First-principles data

Task: estimate the r2SCAN result for tetragonal InRh5Fe4 in P4/mmm.
Answer: electronic density of states at the Fermi level N(EF) 0.53 per eV per atom